Calculated properties

compound, symmetry, method, result
RhNiCuGa, F-43m, DFT-r2SCAN, volume of the conventional unit cell (16 atoms) 196.3 Å³
cubic Sr4AgIn12, Im-3m, DFT-r2SCAN, volume of the conventional unit cell (Z = 2) 937.7 Å³
tetragonal TiSi3C4, P-4m2, GFN1-xTB (tight binding), volume of the conventional unit cell 90.54 Å³; number of atoms in the cell 8
orthorhombic niobium oxyphosphate, C222_1, DFT-r2SCAN, volume of the conventional unit cell (56 atoms) 623.3 Å³; volume per atom 11.13 Å³
hcp niobium, P6_3/mmc, DFT-PBE, volume of the conventional unit cell (2 atoms) 37.55 Å³
trigonal PbHgTe2, P3m1, rVV10, volume of the conventional unit cell (4 atoms) 169.3 Å³; volume per atom 42.32 Å³
Ba2TaReO6, Fm-3m, DFT-r2SCAN, volume of the conventional unit cell 538.8 Å³; number of atoms in the cell 40; volume per atom 13.47 Å³
monoclinic GdSc4N5, C2/m, DFT-r2SCAN, volume of the conventional unit cell (Z = 2) 244.2 Å³
Ta2NbW2C5, R-3m, DFT-PBEsol, "volume of the conventional unit cell (hexagonal axes, 30 atoms) 320.0 Å³; volume per atom 10.67 Å³"
cubic perovskite yttrium orthoaluminate, -, RPBE, volume of the conventional unit cell 52.18 Å³; number of atoms in the cell 5
CdZnSeS, I212121, DFT-r2SCAN, volume of the conventional unit cell (16 atoms) 381.4 Å³; volume per atom 23.84 Å³
trigonal HfZrSnO6, P-31c, r2SCAN+rVV10, volume of the conventional unit cell 221.0 Å³; number of formula units Z 2
ScPd4ZnGa2, I-4m2, DFT-PBEsol, volume of the conventional unit cell (Z = 4) 474.2 Å³
chalcopyrite copper gallium telluride, I-42d, PET-OMAD-S (machine-learned potential), volume of the conventional unit cell (Z = 4) 430.8 Å³
CH3PCl3, P1, r2SCAN+D4, volume of the conventional unit cell (Z = 2) 302.2 Å³; volume per atom 18.89 Å³
monoclinic Cs4SiGeS6, Cm, DFT (LDA), volume of the conventional unit cell 737.9 Å³; number of atoms in the cell 24
orthorhombic MgCd4S2Se3, Imm2, DFT (LDA), volume of the conventional unit cell 517.3 Å³; number of formula units Z 2; volume per atom 25.87 Å³
cubic In6Al2O, Fm-3m, DFT-PBEsol, volume of the conventional unit cell 799.4 Å³; number of atoms in the cell 36
tetragonal Sr3Re2O7, I4/mmm, r2SCAN+rVV10, volume of the conventional unit cell 319.9 Å³; number of formula units Z 2
Ta4N5, I4/m, MACE-MPA-0 (machine-learned potential), volume of the conventional unit cell 203.6 Å³; number of formula units Z 2
cubic MgZrNi4, F-43m, EAM (force field), volume of the conventional unit cell (24 atoms) 333.6 Å³
orthorhombic KTiF5, Immm, DFT-r2SCAN, volume of the conventional unit cell 252.4 Å³; number of formula units Z 2; volume per atom 18.03 Å³
CdRh2O4, Fd-3m, PET-MAD-S 1.6 (machine-learned potential), volume of the conventional unit cell 677.4 Å³; number of atoms in the cell 56
monoclinic SbAsO3, P2_1/c, r2SCAN+D3, volume of the conventional unit cell (20 atoms) 341.2 Å³
monoclinic Ca2RuF8, C2/m, DFT-r2SCAN, volume of the conventional unit cell 296.6 Å³; number of formula units Z 2; volume per atom 13.48 Å³
BaY, Pmmn, PET-OMAD-S (machine-learned potential), volume of the conventional unit cell (4 atoms) 156.3 Å³
rhombohedral NbBPb2, R3m, DFT-PBEsol, "volume of the conventional unit cell (hexagonal axes, 12 atoms) 248.6 Å³"
trigonal Ga3AlN3P, P3m1, MACE-MPA-0 (machine-learned potential), volume of the conventional unit cell 106.2 Å³; number of formula units Z 1
rhombohedral GeSiC2, R3m, DFT-PBEsol, "volume of the conventional unit cell (hexagonal axes, 12 atoms) 133.3 Å³"
rhombohedral Ga2SbP, R3m, r2SCAN+rVV10, "volume of the conventional unit cell (hexagonal axes, 12 atoms) 289.7 Å³"
monoclinic cesium dititanate, C2/m, r2SCAN+D3(BJ), volume of the conventional unit cell 318.5 Å³; number of atoms in the cell 18
orthorhombic Si7C, Pmm2, MS0, volume of the conventional unit cell (8 atoms) 138.5 Å³; volume per atom 17.32 Å³